DFT results

MgTiF6 (space group Fm-3m, no. 225) by DFT-r2SCAN (remark: has imaginary modes) → most imaginary phonon frequency -33 cm-1, highest phonon frequency 738 cm-1, highest longitudinal phonon frequency at gamma 738 cm-1